DFT results

Q: What does r2SCAN + SOC give for C12H10Cl3N2Sb (P-1)?
A: The r2SCAN gap with the coupling is 1.95 eV.